Computed values

- FeNiSi2 in P1: DFT (r2SCAN) mean atomic volume 11 Å^3/atom
- hexagonal Ti2Mn3Fe in P6_3/mmc, hexagonal: DFT (r2SCAN) formation energy from the elements -0.1 eV per atom
- LiCo2Mn3O8 in C2/m, double counting: following, kelvin: 600: PBEsol+DMFT at 600 K, paramagnetic DMFT spectral gap in the paramagnetic state 1.9 eV, DMFT long-time local moment along one axis in the paramagnetic state, maximum over sites 3.9 Bohr magnetons, maximum DMFT instantaneous local moment √⟨m_z²⟩ 3.98 Bohr magnetons
- orthorhombic CsK2BO3 in Pmmn, orthorhombic: G0W0 with the Bethe-Salpeter equation (from r2SCAN) lowest G₀W₀-BSE excitation energy at Q = 0 4.94 eV, theoretical electron–hole binding energy counted in the optical gap E_opt 0.85 eV
- monoclinic AuCuAl2 in P2/m, monoclinic: DFT-PBE S-wave velocity of the polycrystalline material 1.809 km s⁻¹, Debye temperature derived from elastic moduli 243.8 K
- cubic LiPtAl2 in Fm-3m, cubic: DFT-PBEsol (remark: without LO-TO splitting) highest phonon wavenumber at q = 0 (without LO–TO splitting) 431 cm^-1
- MnUNS in P4/nmm: r2SCAN+rVV10 total magnetic moment per atom 0.5 μB per atom
- cubic Li5Mn3Sb4 in P-43m, cubic: DFT (r2SCAN) mass density 4.21 g/cm3, E_hull (compound itself excluded from the hull) 45 meV per atom, cohesive energy of the solid 2.81 eV per atom, total DOS at the Fermi energy 0.19 per eV per atom
- Li2O2 in C2/c: DFT (r2SCAN) mass density 2.22 g/cm3, cohesive energy of the solid 3.68 eV per atom; vs experiment: Li2O2 (P63/mmc): density 2.3 g/cm³
- rhombohedral ZnHfF6 in R-3, rhombohedral: DFT (r2SCAN) mean atomic volume 15 Å^3/atom
- cubic MnPdZnAl in F-43m, cubic: DFT (r2SCAN) mass density 7.33 g/cm3, cohesive energy of the solid 3.52 eV per atom, total DOS at the Fermi energy 0.336 per eV per atom
- orthorhombic Mg7Ag13 in Imm2, orthorhombic: DFT (r2SCAN) total magnetic moment per atom 0.0 μB per atom
- rhombohedral NaHF2 in R-3m, rhombohedral: G₀W₀@r2SCAN theoretical direct QP gap (G₀W₀+SOC) 12.73 eV, smallest vertical gap minus band gap by single-shot GW including spin-orbit effects 0.00 eV
- orthorhombic HfGeTe4 in Cmc2_1, orthorhombic: hybrid DFT (HSE06) theoretical smallest valence-to-conduction band separation at the same k-point 0.92 eV
- orthorhombic Pb3SnTi2O9 in Cmmm, orthorhombic: MACE-MPA-0+D3(BJ) (machine-learned potential) minimum optical phonon frequency ω_min at the Γ point (imaginary modes negative) -152.7 cm^-1
- orthorhombic CoGe in Pnma, orthorhombic: DFT (r2SCAN) total magnetic moment per atom 0.0 μB per atom